First-principles data

[r2SCAN+rVV10] MnTaTe5 [Cmcm]: per-atom electron population of the occupied Mn(3d) states = 5.5, mean energy of the filled manganese 3d states measured from the Fermi level = -3.34 eV, per-atom electron population of the occupied Ta(5d) states = 4.0, mean energy of the filled tantalum 5d states measured from the Fermi level = -2.87 eV, per-atom electron population of the occupied Te(5s) states = 1.9, mean energy of the filled tellurium 5s states measured from the Fermi level = -11.43 eV
[r2SCAN+U] Mg2MnO4 [Cmmm], at 600 K: median group speed of heat-carrying modes in the direction of best heat conduction = 4.1 km/s, median relaxation time of heat-carrying phonons along the highest-κ direction = 1.9 ps